{"compound": "Ca2In", "space_group": "R-3m", "system": "no spin", "method": "r2SCAN", "D_calc [g/cm³]": 3.24, "cohesive energy Ec [eV per atom]": 2.59, "N(EF) [per eV per atom]": 0.748}